* C in Si(001) under Bi at Δμ = −0.2 eV: r2SCAN excess surface free energy per unit area 0.701 J/m2, surface-clearing potential -0.993 eV, distance in chemical potential to a phase boundary 0.60 eV, ΔE_seg 0.100 eV